Computed values

formula  space group  functional  remark  Pugh's ductility index (B/G)  vl [km s⁻¹]  S-wave velocity VS [km s⁻¹]  average elastic wave velocity vm [km s⁻¹]  ΘD [K]  κL,min [W m⁻¹ K⁻¹]
Cr2Mo2V3  C2/m, no. 12  DFT (r2SCAN)  metallic, and in good metals electrons carry most of the heat  2.01  6.04  3.31  3.69  460  1.2
Ti5InS8  C2/m, no. 12  DFT (r2SCAN)  -  1.62  5.48  3.19  3.54  396  0.93
Sc6SeS3  P21/m  DFT (r2SCAN)  metallic, and in good metals electrons carry most of the heat  1.91  6.27  3.48  3.88  428  1.0
Pd5Au2Bi  I4/mmm  DFT (r2SCAN)  metallic, and in good metals electrons carry most of the heat  4.46  3.77  1.57  1.77  207  0.59
Co5FeS8  F-43m  DFT (r2SCAN)  -  1.96  6.15  3.39  3.78  453  1.2
ZrScLa2As4  P2/m, no. 10  DFT (r2SCAN)  metallic, and in good metals electrons carry most of the heat  1.63  5.13  2.98  3.31  339  0.73
HfNiCuIn  P-3m1  DFT (r2SCAN)  metallic, and in good metals electrons carry most of the heat  2.25  4.59  2.43  2.71  320  0.83
ZnIrHfSc  F-43m, no. 216  DFT (r2SCAN)  metallic, and in good metals electrons carry most of the heat  2.44  4.51  2.32  2.60  298  0.76
CuFeSc4  P4/mmm, no. 123  DFT (r2SCAN)  metallic, and in good metals electrons carry most of the heat  2.35  5.07  2.64  2.96  325  0.79
Y2Ir4CuGe3  P-4m2  DFT (r2SCAN)  metallic, and in good metals electrons carry most of the heat  3.82  4.49  1.98  2.23  256  0.70
AuAgPd2Ca4  R-3m, no. 166  DFT (r2SCAN)  metallic, and in good metals electrons carry most of the heat  2.39  3.65  1.89  2.12  222  0.51
AlPd2  Pnma, no. 62  DFT (r2SCAN)  metallic, and in good metals electrons carry most of the heat  3.06  5.20  2.48  2.79  342  0.96
SrZnCoP2O8  P-1, no. 2  r2SCAN+U  -  2.08  5.83  3.15  3.52  459  1.3
CoMnScB2  I-4m2, no. 119  DFT (r2SCAN)  metallic, and in good metals electrons carry most of the heat  1.80  7.49  4.23  4.71  639  1.8
AuPtPd2Sc4  R-3m, no. 166  DFT (r2SCAN)  metallic, and in good metals electrons carry most of the heat  3.04  4.52  2.16  2.43  275  0.71
FeCr3Mo2  R-3m, no. 166  DFT (r2SCAN)  metallic, and in good metals electrons carry most of the heat  2.95  6.42  3.11  3.49  443  1.3
Al4Pd2ScY  Amm2, no. 38  DFT (r2SCAN)  metallic, and in good metals electrons carry most of the heat  1.85  5.90  3.31  3.68  417  1.0
CoCa2  C2/m, no. 12  r2SCAN+rVV10  metallic, and in good metals electrons carry most of the heat  1.67  3.77  2.17  2.41  232  0.47
PtIr2Nb3  P4/mmm, no. 123  DFT (r2SCAN)  metallic, and in good metals electrons carry most of the heat  2.39  5.26  2.73  3.05  361  0.94
Sc3Ni4Sn2Si2  Immm  DFT (r2SCAN)  metallic, and in good metals electrons carry most of the heat  1.62  6.02  3.50  3.89  460  1.1
Zn5Ag4Sc  P4/mmm, no. 123  DFT (r2SCAN)  metallic, and in good metals electrons carry most of the heat  3.02  4.17  2.00  2.25  265  0.71
AlMn4Hf  F-43m, no. 216  DFT (r2SCAN)  metallic, and in good metals electrons carry most of the heat  1.12  4.73  3.02  3.32  407  1.0
Ti3TaTe8  R-3m  r2SCAN+rVV10  metallic, and in good metals electrons carry most of the heat  1.74  2.86  1.63  1.81  177  0.37
Ag2CuY8  C2/m, no. 12  DFT (r2SCAN)  metallic, and in good metals electrons carry most of the heat  2.33  3.87  2.02  2.26  223  0.48